Crystal & Space group & Functional & Worst-axis resistivity scaling figure of merit ρ0 × λ [×10⁻¹⁶ Ω m²] \\
\hline
TiNi2Ga2 & Pmmn & r2SCAN & 60.7 \\